Calculated properties

| formula | symmetry | case | theory | remark | result | experiment |
|---|---|---|---|---|---|---|
| Sn3GaIr4Y2 | P-4m2, no. 115 | - | r²SCAN | - | unscreened plasma frequency 3.72 eV; rms band velocity at the Fermi level 4.11 ×10⁵ m/s; product of resistivity and mean free path 16.3 ×10⁻¹⁶ Ω m²; plasma frequency along the direction where it is lowest 2.84 eV; maximum plasma frequency 4.09 eV; resistivity × MFP along the best axis 14.2 ×10⁻¹⁶ Ω m² | - |
| Ag3Na2RbAs2 | R-3m, no. 166 | - | r2SCAN+rVV10 | - | d_NN(Ag–As) 2.55 Å; d_NN(Na–As) 3.09 Å; d_NN(Rb–As) 3.62 Å | - |
| K2UAs2O9 | Pmmn | - | r2SCAN shifted to the HSE06 gap | - | refractive index n along [100] at λ = 589 nm 1.69; refractive index along the b axis at 589 nm 1.66; index of refraction for c-polarized light (589 nm) 1.73 | - |
| Fe8O9 | P-1, no. 2 | - | derived from displacements and Berry phases for the dielectric response (r2SCAN+U) | - | average polar-mode frequency ⟨ω⟩ 286 cm-1 | - |
| Cu2O | Imma | - | r²SCAN | - | compression modulus 58 GPa | Cu2O (Cu2O type, Pn-3m): bulk modulus 111.96 GPa (adiabatic, Hill average from single-crystal elastic constants, ultrasonic pulse) |
| Ir4Sc4Y3 | Immm, no. 71 | - | r²SCAN | - | real relative permittivity (n² − k²) at 633 nm 0.66; imaginary part of the dielectric function at 633 nm 16 | - |
| Fe2Ca3O5Br2 | I4/mmm, no. 139 | - | HSE06 | - | maximum absolute site-projected moment within Fe spheres 3.81 μB | - |
| Sn2CaS3(110) | I4/mmm, no. 139 | 11.4 Å film | HSE06 | - | calculated energy gap 2.0 eV | - |
| KIn(C2O4)2·4H2O | I41/a, no. 88 | - | r2SCAN+rVV10 | - | In NQCC (absolute value) 86.5 MHz; highest zero-field quadrupole resonance frequency of the In nuclei 14.4 MHz; main component V_zz of the EFG tensor at C 3.79 ×10²¹ V/m²; η_Q(C) 0.36 | - |
| Dy2OS2 | P21/c, no. 14 | dysprosium self-interstitial (Dy_i), in the growth that favours it most | r2SCAN with HSE06 band edges | further charges may be stable | formation energy (E_F = E_g/2) 4.51 eV | - |
| La2RhIr3Si4 | P-4m2 | - | r²SCAN | - | ⟨V_Bader⟩(La) 19.4 Å^3; ⟨V_Bader⟩(Rh) 18.8 Å^3; ⟨V_Bader⟩(Ir) 23.4 Å^3; ⟨V_Bader⟩(Si) 12.1 Å^3 | - |
| Cd4Se3S | Pmn21 | (230) surface | r²SCAN | - | surface energy γ 0.3 J/m² | - |
| UGeS | I4/mmm | - | PBEsol | - | net magnetization 0.6 μ_B/atom | - |
| Al0.75Ga0.25Sb/AlSb heterojunction on GaSb(001) | - | - | HSE06+SOC | - | CBO (second layer relative to the first layer) -0.012 eV; VBO (first layer relative to the second layer) 0.118 eV; calculated band gap of the first layer 1.350 eV; calculated band gap of the second layer 1.456 eV | - |
| In3S4 | R-3m, no. 166 | - | r2SCAN+rVV10 | - | layer exfoliation energy 17.6 meV/Å^2; E_exf 32 meV per atom; exfoliation energy for a more favorable stacking order 18.3 meV/Å^2; monolayer DOS at E_F 0.14 per eV per atom; single-layer work function Φ 5.25 eV | - |
| TiCdRbCl6 | Cc, no. 9 | - | r2SCAN+U+rVV10 | - | net magnetization 0.1 μ_B/atom | - |
| C6H3FeN2O5 | C2/c, no. 15 | - | r2SCAN+rVV10 shifted to the HSE06 gap | - | calculated optical absorption onset relative to E_g 0.03 eV; direct optical absorption onset E_onset at 10 μm⁻¹ 3.91 eV; absorption coefficient at 589 nm from direct transitions 0.00 per μm; ideal solar cell efficiency for a 0.5 μm thick absorber with direct absorption only 8.8 % | - |
| Ga4AlBN4Bi2 | Cm, no. 8 | - | PBEsol | - | average DOS within approximately ±0.4 eV of the Fermi level 0.227 states/eV per atom; highest phonon frequency at q = 0 for the cell used in the calculation 1534 cm-1 | - |
| Cd4ZnO5 | I4 | - | r²SCAN | - | average volume per atom 12 A^3/atom | - |
| AlPtW6 | P4/mmm, no. 123 | - | r²SCAN | - | E_f 0.1 eV/atom | - |
| SrC2O2N2 | R3c | holes | HSE06+SOC | - | Seebeck coefficient (1e+18 cm⁻³ doping, 900 K) 810 μV K⁻¹; Seebeck coefficient (1e+19 cm⁻³ doping, 900 K) 612 μV K⁻¹; Seebeck coefficient (1e+20 cm⁻³ doping, 900 K) 413 μV K⁻¹; Seebeck coefficient (1e+21 cm⁻³ doping, 900 K) 212 μV K⁻¹ | - |
| NiAl(110) deposited on NiGe(210) (MnP type) | - | - | r2SCAN+rVV10 | - | work of interfacial separation per unit area 2.30 J/m²; work of adhesion (lesser of the work of separation and twice the metal surface energy) 2.30 J/m²; Young's contact angle 81 deg; interfacial distance 1.75 Å | - |
| W2B (ditungsten boride) | I4/mcm, no. 140 | (312) facet | r²SCAN | - | surface energy γ 3.5 J/m² | - |
| ZnRh4Sc5 | P4/mmm, no. 123 | - | r²SCAN | - | ρλ along the worst axis 23.0 ×10⁻¹⁶ Ω m² | - |